Compound	Symmetry	Functional	net spin moment [μB/atom]
monoclinic Cr2K2GeS6	C2/m	r2SCAN meta-GGA	0.00
LiYUSe4	Imma	r2SCAN+rVV10	0.00